[r2SCAN] Ti2AuC in Cmcm: unscreened plasma energy of free electrons = 3.29 eV, least unscreened plasma energy over polarisations = 2.37 eV, lowest plasmon = 11.63 eV, sunlight absorbed by an opaque piece = 45 %, daylight through a 10 nm film = 28 %, width of hyperbolic range = 0.00 eV
[HSE06] rock-salt lanthanum mononitride: Debye temperature = 419 K [experiment: Debye temperature = 300 K (B1, calorimetric, computed per mole of metal atoms only, low-temperature specific heat)]
[r2SCAN] TlAlCl2F4 in C2/m, no. 12: mean electron effective mass = 0.82 electron masses
[r2SCAN] Mn-Fe-Al compound MnFe3Al2 in Cmmm, no. 65: bulk modulus = 130 GPa
[HSE06] Li3Mg2OsO6 in C2/m: theoretical least direct gap = 2.87 eV
[r2SCAN] La-Pd-Ga compound La2Pd2Ga3 in C2/m, no. 12: electrons per atom (filled shells, La 5d) = 2.2, band centre from the Fermi level (filled shells, La 5d) = -2.25 eV, electrons per atom (filled shells, La 4f) = 0.2, band centre from the Fermi level (filled shells, La 4f) = -1.87 eV, electrons per atom (filled shells, Pd 4d) = 9.2, band centre from the Fermi level (filled shells, Pd 4d) = -3.49 eV
[r2SCAN] MoCu3 in Fm-3m: volume = 13 Å³ per atom
[r2SCAN+U] rubidium iron tetrafluoride in Pmmn, no. 59: field gradient Vzz (Fe) = -7.63 ×10²¹ V/m², field gradient's asymmetry (Fe) = 0.05
[r2SCAN+rVV10 with HSE06 band edges] Y2MgSe4 in Fd-3m, Zr on Y's site, in the growth that favours it most (remark: further charges may be stable): formation energy with Fermi level in mid gap = -0.30 eV
[optPBE-vdW] Nb-Ag compound NbAg2 in P6/mmm, no. 191, +2.25% shear strain between [0001] and [1-100]: theoretical band gap = 0.0 eV
[LDA] lanthanum zinc nickel germanide LaZnNiGe2 in I-4m2, no. 119 (remark: doubtful: it includes the strain energy of another functional's geometry): formation energy = -0.6 eV per atom
[r2SCAN] potassium lithium bismuth oxide KLi6BiO6 in R-3m, no. 166: electron mass (in the ab plane) = 0.54 m_e, electron mass (along c) = 0.64 m_e
[r2SCAN with hybrid band edges] GaN channel with an amorphous Ti0.6Ta0.4O2.2 dielectric (remark: a learned potential made the glass): hole barrier = 0.989 eV
[r2SCAN] β-V3S: mean on site force constant (V) = 189 N/m, mean on site force constant (S) = 228 N/m
[r2SCAN] barium neodymium titanium oxide Ba6Nd2Ti4O17 in P6_3/mmc, no. 194: electron mass (in the ab plane) = 3.6 m_e
[r2SCAN+rVV10 with HSE06 band edges] ordered MgTe0.5S0.5 in P3m1, no. 156, V_{Te} (remark: further charges may be stable): emission width at 300 K (electron capture at charge +1) = 0.50 eV
[r2SCAN] Mg-Ir-Zn compound Mg2Ir3Zn in P6_3/mmc, no. 194: resistivity times mean free path along worst axis = 43.7 ×10⁻¹⁶ Ω m²
[r2SCAN] antifluorite sodium monoxide: bulk over shear modulus = 1.51, longitudinal sound speed = 6.32 km/s, transverse sound speed = 3.74 km/s, mean sound speed = 4.15 km/s, Debye temperature = 514 K, minimum lattice thermal conductivity = 1.3 W/(m K)
[r2SCAN] Y2PtSi2 in P4/mbm: mean Bader charge (Y) = 1.51 e, mean Bader charge (Pt) = -1.77 e, mean Bader charge (Si) = -0.62 e
[r2SCAN] manganese hafnium sulfide Mn2HfS4 in P4_122, no. 91: electron density of states mass = 0.24 m_e, effective density of conduction states at 300 K = 2.9e+18 per cm³, distance to the next conduction band of its spin = 0.52 eV, distance to the conduction bottom of the other spin = 0.52 eV, hole mass = 1.1 m_e, hole density of states mass = 0.73 m_e
[r2SCAN+rVV10 and r2SCAN] BaSrMgAsP in Cmc2_1, no. 36: strongest infrared line = 204 cm-1, strongest infrared line's intensity = 363 km/mol, total infrared intensity = 2028 km/mol, highest polar longitudinal frequency = 315 cm-1
[r2SCAN+rVV10] LaSb (100)/BaSnO3 (100) junction: shortest distance across = 2.38 Å, interface dipole = -0.221 eV
[rVV10] ZrVS3Se in Pm, no. 6, +0.75% uniaxial strain along [010]: longest distance from V to its first shell of neighbours = 2.522 Å, mean transverse strain = -0.192 %
[r2SCAN] Er-Ti-Ga compound ErTi2Ga4 in I4/mmm, no. 139: unscreened plasma energy of free electrons = 2.80 eV, least unscreened plasma energy over polarisations = 2.59 eV, lowest plasmon = 15.37 eV, sunlight absorbed by an opaque piece = 47 %, daylight through a 10 nm film = 23 %, width of hyperbolic range = 0.00 eV